First-principles data

| compound | space group | functional | average Bader charge of Mg [e] | average Bader charge of Be [e] | average Bader charge of Se [e] |
|---|---|---|---|---|---|
| MgBeSe2 | Cm | DFT-r2SCAN | 1.64 | 1.64 | -1.64 |